PET-OMAD-S (machine-learned potential) predicts that trigonal Cd₂Se₃Zn (P3m1) (-1% uniaxial strain parallel to [0001]) has a strain energy of 0.552 meV/atom and a uniaxial stress (tension positive) of -0.685 GPa.
HSE06 gives Si2Ge3C (Imm2) (-0.5% biaxial strain in the (001) plane) a strain energy of 0.565 meV/atom and a mean in-plane stress σ_∥ (positive = tensile) of -1.018 GPa.
HSE06 predicts that Ti2Ru3Al (P4/mmm) (+1.2% biaxial strain in the (001) plane) has a strain energy of 6.555 meV/atom and a mean in-plane stress σ_∥ (positive = tensile) of 5.954 GPa.
r2SCAN gives β-triberyllium dinitride (+2.4% biaxial strain parallel to (0001)) a strain energy of 13.76 meV/atom and a mean in-plane stress σ_∥ (positive = tensile) of 12.89 GPa.
PBEsol predicts that monoclinic diniobium pentoxide (C2/m) (+0.8% uniaxial strain parallel to [100]) has a strain energy of 0.117 meV/atom and a uniaxial stress (tension positive) of 0.264 GPa.
PET-OMAD-S (machine-learned potential) gives monoclinic BiCuO₂ (P2₁/m) (-0.75% biaxial strain parallel to (001)) a strain energy of 0.516 meV/atom and a mean in-plane stress σ_∥ (positive = tensile) of -0.662 GPa.
r2SCAN predicts that Sr8RuIr3 (Pm-3m) (+2% uniaxial strain along [111], other dimensions held) has a strain energy of 1.807 meV/atom and a uniaxial stress (tension positive) of 0.911 GPa.
PET-OMAD-S (machine-learned potential) gives karrooite (MgTi2O5) (Cmcm) (+0.8% biaxial strain in the (010) plane) a strain energy of 1.272 meV/atom and a mean in-plane stress σ_∥ (positive = tensile) of 2.212 GPa.